First-principles data

Task: estimate the HISS result for Ni₃Pt₂ in No. 166 (remark: doubtful).
Answer: average volume per atom 13.4 Å³ per atom

Q: What does AM05 give for mercury(II) hexafluorosilicate in No. 148?
A: The wavenumber of the lowest-lying optical phonon at the Brillouin zone centre (negative if imaginary) is 103.9 cm-1.

Q: What does DFT-r2SCAN give for a neutral missing Nb atom (VNb) (site 2 of 2) in AlNb₄GeC₂ in No. 187 (32-atom cell)?
A: The density of states within about 0.4 eV of the Fermi energy is 0.445 states/eV per atom.

Task: estimate the r²SCAN+rVV10 result for P4/nmm BaHfN₂(001) covered by Pm3̄m KTaO₃(110), coincidence cell 2.
Answer: work of separation W_sep 0.545 J/m^2, smallest cross-interface atomic separation 2.73 Å and interfacial dipole shift 1.61 eV

Q: What does DFT-r2SCAN give for Ga₂RhMg in No. 14?
A: The enthalpy of formation is -0.57 eV per atom.

Q: What does DFT-r2SCAN give for CeCoH6 in R-3m?
A: The cerium site moment is 0.94 μ_B.

Task: estimate the r²SCAN+rVV10 result for P4₂/nmc ZrO₂(101) covered by P3̄m1 PtTe₂(0001) (remark: this method failed a lab check: work of separation).
Answer: work of separation W_sep 0.370 J/m^2

Q: What does DFT-r2SCAN give for Hf2Pt2AlBi in I-42d?
A: The G is 64.6 GPa, the tensile modulus is 168 GPa, the Poisson ratio (ν) is 0.30, the calculated density is 12.9 g cm⁻³, the inverse volume compressibility is 141 GPa and the A^U is 0.10.

Q: What does DFT-r2SCAN give for Cu₃RuNi in No. 44 (+1.12% shear strain between [010] and [100])?
A: The theoretical bandgap is 0.00 eV.

Task: estimate the DFT-HSE06 result for ordered Rb₀.₅K₀.₅PbP in No. 156 (on the lattice of RbKPb2As2).
Answer: theoretical lowest direct band-gap energy E_dir 1.056 eV and harmonic average of the effective mass of holes over crystal directions 0.505 mₑ

Task: estimate the PET-OMat-S (machine-learned potential) result for CrMgRbBr₆ in No. 149.
Answer: enthalpy of formation -1.39 eV per atom

Q: What does DFT-r2SCAN give for CoSi₂/Si(001) contact with a half-occupied Co interface layer and As dopant atoms on interfacial Si sites (1.69×10¹⁴ per cm²) (remark: a nearly equal site gives another shift; the contact is strongly strained; an idealized interface; this method failed its lab check)?
A: The E(Si site, interior of Si) − E(main interface site) is 0.71 eV, the E(Si site, 7th Si atomic layer) − E(main interface site) is 0.60 eV, the substitutional impurity energy in the third atomic plane of silicon, referenced to the principal interface site is 0.19 eV, the energy for Si-site substitution in the second atomic layer of Si with respect to the main interfacial site is 0.06 eV, the interface Si-site substitution energy relative to the main interface site is 0.24 eV and the energy difference ΔE for Si-site substitution in the first Si atomic layer, measured from the main interface site is 0.00 eV.

Task: estimate the DFT-r2SCAN result for Ni on the Fe site (NiFe) (16-fold site) in Fe₅Hf in No. 216 (1 in 20).
Answer: density of states within about 0.4 eV of the Fermi energy 0.555 states/eV per atom, spin polarization near the Fermi level -41.20 %, net spin magnetic moment per cell 44.8 μ_B and largest on-site spin moment 3.050 μ_B

Task: estimate the DFT-r2SCAN result for GaV4S8 in F-43m.
Answer: reflectance at a wavelength of 450 nm 37 %, reflectance at a wavelength of 550 nm 34 %, reflectance at a wavelength of 633 nm 35 % and reflectance at a wavelength of 650 nm 39 %

Q: What does MACE-MPA-0 (machine-learned potential) give for Zn₄Mg₂S₅Se in No. 25?
A: The wavenumber of the lowest-lying optical phonon at the Brillouin zone centre (negative if imaginary) is -78.24 cm-1.

Q: What does DFT-r2SCAN give for Ga₂Zn₄Zr₃ in No. 12?
A: The principal component of the electric field gradient at the gallium site is 4.94 ×10²¹ V/m², the electric field gradient asymmetry η at the gallium nucleus is 0.02, the Ga quadrupolar coupling magnitude is 20.4 MHz and the highest Ga NQR frequency is 10.2 MHz.